DFT results

HgPbP14 (mercury lead phosphide) in Pnma, orthorhombic by DFT-r2SCAN => volume of the unit cell 1443 Å³, number of atoms in the cell 64
CaMg4Cu2 intermetallic in P4_2/mnm, tetragonal by DFT-r2SCAN => volume of the unit cell 293.0 Å³, number of formula units Z 2
IrCoNiSi6 in P3m1 by SevenNet-0 (machine-learned potential) => volume of the unit cell (Z = 1) 125.6 Å³
distrontium cuprate (Sr2CuO3) in Immm, orthorhombic by DFT-PBEsol => volume of the unit cell 171.3 Å³, number of atoms in the cell 12
AuNO3 in R-3c, rhombohedral by MS0 => volume of the unit cell (hexagonal axes, 30 atoms) 404.9 Å³
MgPd5Te in P4/mmm by DFT-r2SCAN => volume of the unit cell 118.8 Å³, number of atoms in the cell 7, volume per atom 16.97 Å³
Ag2AuVSe4 (silver gold vanadium selenide) in P-42m, tetragonal by DFT-r2SCAN (remark: doubtful: two programs disagree under PBEsol) => volume of the unit cell 227.7 Å³, number of atoms in the cell 8
half-Heusler TiCoAs in F-43m by SCAN => volume of the unit cell (Z = 4) 170.7 Å³, volume per atom 14.22 Å³
gallium nitride (GaN) by MACE-MPA-0+D3(BJ) (machine-learned potential) => volume of the unit cell 45.64 Å³, number of formula units Z 2, volume per atom 11.41 Å³
molybdenum mononitride (MoN) in P-6m2, hexagonal by DFT-r2SCAN => volume of the unit cell (Z = 9) 180.0 Å³
cubic spinel zinc indate by DFT (LDA) => volume of the unit cell (Z = 8) 691.5 Å³
Rb2Tl2V2O7 in P-3m1 by r²SCAN+U => volume of the unit cell 244.1 Å³, number of formula units Z 1, volume per atom 18.78 Å³
CuAg2C3N3S3 in Cm, monoclinic by DFT-HSE06 => volume of the unit cell 516.8 Å³, number of formula units Z 2, volume per atom 21.53 Å³
TaW3 in Immm by r²SCAN+SOC => volume of the unit cell 130.7 Å³, number of formula units Z 2
PdBrF in P3m1, trigonal by r²SCAN+rVV10 => volume of the unit cell 179.1 Å³, number of formula units Z 3
C14 HfMn2 in P63/mmc by DFT-PBE => volume of the unit cell (Z = 4) 169.3 Å³, volume per atom 14.11 Å³
K4H3Br in Pmmm by DFT-PBEsol => volume of the unit cell (Z = 1) 212.0 Å³
NbSi4C5 in I-4m2, tetragonal by DFT-r2SCAN => volume of the unit cell (Z = 2) 222.4 Å³
ZrNb3N4 (zirconium niobium nitride) in I4/mmm, tetragonal by PET-MAD-S 1.6 (machine-learned potential) => volume of the unit cell (16 atoms) 178.2 Å³
Pb3Sn3S4Se2 in P3m1 by DFT (LDA) => volume of the unit cell (Z = 1) 295.1 Å³
BaAl2HfO6 (barium aluminum hafnium oxide) in P4/mmm, tetragonal by DFT-PBEsol => volume of the unit cell 103.2 Å³, number of formula units Z 1
lithium fluorosulfonate (LiSO3F) in P1, triclinic by DFT-r2SCAN => volume of the unit cell (Z = 1) 100.1 Å³
purple plague (AuAl2) in Fm-3m, cubic by PBE+D3(BJ) => volume of the unit cell (Z = 4) 216.0 Å³
Tb6Ni2Sn in Immm by DFT-PBE => volume of the unit cell 926.6 Å³, number of formula units Z 4
LiBiO3 in R-3 by r²SCAN+rVV10 => volume of the unit cell (hexagonal axes) 365.4 Å³, number of formula units Z 6, volume per atom 12.18 Å³
NbSiC2 in P6_3mc, hexagonal by DFT-r2SCAN => volume of the unit cell (Z = 4) 196.5 Å³
Rb2SnZn2Te4 (rubidium tin zinc telluride) in C2/m, monoclinic by DFT-PBEsol => volume of the unit cell 595.0 Å³, number of atoms in the cell 18
LiSn2As2 in R-3m by DFT (LDA) => volume of the unit cell (hexagonal axes, 15 atoms) 330.8 Å³
ZrSnS3Se in Cm, monoclinic by r²SCAN+D3(BJ) => volume of the unit cell 573.9 Å³, number of formula units Z 4
NaNdFeWO6 in P2_1, monoclinic by DFT-r2SCAN => volume of the unit cell (Z = 2) 238.2 Å³, volume per atom 11.91 Å³
Y2Mg17 intermetallic in R-3m, rhombohedral by DFT-r2SCAN => volume of the unit cell (hexagonal axes) 1362 Å³, number of atoms in the cell 57
iron monoaluminide (FeAl) in Pm-3m, cubic by DFT-r2SCAN => volume of the unit cell 23.17 Å³, number of formula units Z 1, volume per atom 11.59 Å³